1. Mn2FeAl (F-43m): r2SCAN (remark: doubtful: the result may have an error that comes from the set-up or the analysis) lowest optical phonon at the zone centre (negative if imaginary) 30.00 cm⁻¹